{"formula": "cubic Al3Ge", "sg": "Pm-3m", "xc": "isotropic Eliashberg theory in r2SCAN", "superconducting temperature by isotropic Eliashberg theory [K]": 7.9}